At the r2SCAN+rVV10 with HSE06 band edges level, N on Se's site in Cu2CdSiTe2Se2 in Fmm2 shows a transition level above valence band (0/-1) of 0.04 eV and a transition level below conduction band (0/-1) of 1.14 eV.
At the r2SCAN, against HSE06's band edges level, interstitial silicon in corundum-type Mg4Nb2O9 shows a defect's donor level, below the conduction-band bottom of 1.07 eV and a defect's deepest level, from the nearer band edge of 1.64 eV.
At the r2SCAN+U level, MnNaO4V in Cmcm shows an electron mass (along b) of 7.3 m_e, an electron mass (along a) of 8.9 m_e and an electron mass (along c) of 10 m_e.
At the HSE06 level, Se on P's site in FeSi4P4 in P1 (site 1a at 0.16 0.01 0.31) shows a transition level above valence band (+1/0) of 1.83 eV and a transition level below conduction band (+1/0) of 0.04 eV.